Calculated properties

Q: What does PBEsol give for Cr3Te4 in R-3?
A: The unit cell volume (hexagonal axes) is 915.5 Å³ and the number of formula units Z is 6.

Q: What does PBEsol give for KNa2RbAg2Bi2 in Pm?
A: The unit cell volume is 256.5 Å³ and the number of formula units Z is 1.

Q: What does SevenNet-l3i5 (machine-learned potential) give for Zr3CrIn2C2 in P3m1?
A: The unit cell volume (8 atoms) is 137.3 Å³ and the volume per atom is 17.16 Å³.

Task: estimate the MEAM (force field) result for CrFe4 in C2/m.
Answer: conventional cell volume (Z = 2) 117.9 Å³

Task: estimate the LDA result for CsIF6 in R-3m.
Answer: unit cell volume (hexagonal axes, Z = 3) 429.0 Å³ and volume per atom 17.88 Å³

Task: estimate the HSE06 result for MnSn2 in P4/mmm (remark: not the ground state).
Answer: unit cell volume (3 atoms) 75.56 Å³

Q: What does PBEsol give for WO3 in Pm-3m?
A: The cell volume is 54.85 Å³ and the number of formula units Z is 1.

Task: estimate the r2SCAN result for MnGa4Al in I4/mcm.
Answer: volume of the conventional unit cell (24 atoms) 397.9 Å³

Task: estimate the r2SCAN+rVV10 result for L12 ScIr3 in Pm-3m.
Answer: volume of the unit cell (Z = 1) 59.58 Å³ and volume per atom 14.90 Å³

Task: estimate the PBEsol result for Pb2SnS2Se in P-3m1.
Answer: cell volume (6 atoms) 155.2 Å³

Task: estimate the r2SCAN result for MgCoNi6H2 in Fm-3m.
Answer: volume of the conventional unit cell (40 atoms) 372.4 Å³

Q: What does r2SCAN give for MnNi3Al4 in R-3m?
A: The unit cell volume (hexagonal axes) is 340.3 Å³ and the number of atoms in the cell is 24.

Task: estimate the optB88-vdW result for HfSnS4 in P-3m1.
Answer: volume of the unit cell 137.9 Å³ and number of formula units Z 1

Task: estimate the r2SCAN result for TaVWSi6 in Fmm2.
Answer: unit cell volume 487.4 Å³ and number of formula units Z 4

Q: What does PBEsol give for SnTa2MoS6 in P6322?
A: The volume of the conventional unit cell is 401.8 Å³ and the number of formula units Z is 2.

Task: estimate the HSE06+D3 result for Bi2GeTe4 in R-3m.
Answer: unit cell volume (hexagonal axes, 21 atoms) 634.4 Å³

Task: estimate the r2SCAN+D3(BJ)-ATM+SOC result for AgRhS2 in R-3m.
Answer: cell volume V (hexagonal axes) 229.3 Å³, number of atoms in the cell 12 and volume per atom 19.11 Å³

Task: estimate the SCAN result for Si3GeSn2 in Imm2.
Answer: conventional cell volume 298.2 Å³, number of formula units Z 2 and volume per atom 24.85 Å³

Q: What does r2SCAN give for Ti2MnC2H in P4/nmm?
A: The unit cell volume (Z = 2) is 117.7 Å³.

Task: estimate the r2SCAN result for Cs2Te2O5 in Amm2.
Answer: unit cell volume (Z = 2) 402.7 Å³ and volume per atom 22.37 Å³

Q: What does r2SCAN give for LuSi2 in Cmcm?
A: The cell volume is 223.7 Å³, the number of formula units Z is 4 and the volume per atom is 18.64 Å³.

Task: estimate the LDA result for NaCuBi2O2S2 in P-4m2.
Answer: volume of the conventional unit cell (8 atoms) 132.0 Å³

Task: estimate the revPBE result for rock-salt LuTe in Fm-3m.
Answer: cell volume V (Z = 4) 223.4 Å³ and volume per atom 27.93 Å³

Q: What does MACE-MPA-0 (machine-learned potential) give for GeTiO4 in I41md?
A: The unit cell volume is 245.1 Å³ and the number of formula units Z is 4.